{"formula": "cubic Ti6TlBi", "sg": "Pm-3", "case": "(211)-oriented surface", "xc": "r²SCAN", "γ_surf [J m-2]": 1.56}
{"formula": "monoclinic CsRhS2", "sg": "C2/m", "xc": "HSE", "cell volume per atom [A^3/atom]": 22.2}
{"formula": "TiC", "sg": "P6/mmm", "xc": "DFT-LDA", "density of states within about 0.2 eV of the Fermi energy [states/eV per atom]": 0.433}
{"formula": "Ti5Mo3", "sg": "Pmm2", "case": "neutral B interstitial, 32-atom cell, Mo-rich", "xc": "r2SCAN+SOC", "remark": "doubtful: it includes the strain energy of another functional's geometry", "formation energy [eV]": -0.20}